Simulation summary

Crystal	Symmetry	Theory	Modulus of hydrostatic compression [GPa]
Bi2SrK7B15O30	No. 155	DFT-r2SCAN	43.2
intermetallic CoGa2	No. 123	DFT-r2SCAN	132
CoB	Cmcm	DFT-r2SCAN	296
ScRhBi2	P4/nmm	DFT-r2SCAN	73.4